{"compound": "orthorhombic BaIrSi", "space_group": "Cmce", "method": "r2SCAN meta-GGA", "unit cell volume (Z = 8) [Å³]": 632.9, "volume per atom [Å³]": 26.37}
{"compound": "RbLuTe2", "space_group": "P63/mmc", "method": "CAM-B3LYP+SOC", "unit cell volume (Z = 2) [Å³]": 296.3}
{"compound": "SnPbTi2O6", "space_group": "P4mm", "method": "r²SCAN+rVV10", "volume of the unit cell (Z = 1) [Å³]": 129.5, "volume per atom [Å³]": 12.95}
{"compound": "AlB2-type TiB2", "space_group": "P6/mmm", "method": "MS2", "unit-cell volume (Z = 1) [Å³]": 25.44}